Calculations on LaScCu₂Ge₂ [P-3m1] with DFT (r2SCAN) yield a G of 60.1 GPa, a Young's modulus of 149 GPa, a negative ratio of transverse to axial strain of 0.24, a density of 6.66 g/cm³, a modulus of hydrostatic compression of 94.5 GPa and a universal anisotropic index of 0.49.

Calculations on Sc₄SbS₂ [Cmcm] with DFT (r2SCAN) yield a Fermi-level density of states g(EF) in the presence of SOC of 0.37 per eV per atom.

With DFT (r2SCAN), we obtain for Mg2AlSi2 [P4/mbm] a real part of the dielectric function at 633 nm of 10 and an imaginary relative permittivity (2nk) at 633 nm of 36.

With r2SCAN+SOC, we obtain for holes in rhombohedral CsGeBr3 [R3m] a (PF/τ)_max (300 K) of 1.4 ×10¹⁰ W/(m K² s), a (PF/τ)_max (600 K) of 3.9 ×10¹⁰ W/(m K² s) and a (PF/τ)_max (900 K) of 8.1 ×10¹⁰ W/(m K² s).